First-principles data

At the HSEsol level, monoclinic MgTe3 (magnesium telluride) (P2_1/m) shows a unit-cell volume (8 atoms) of 239.8 Å³ and a volume per atom of 29.98 Å³.

At the HSE level, TiMoWO9 (P4mm) shows a unit-cell volume (Z = 1) of 168.1 Å³.